Computed values

vdW-DF2 gives BeCo2Si [P4/mmm] a unit-cell volume of 40.33 Å³ and a number of atoms in the cell of 4.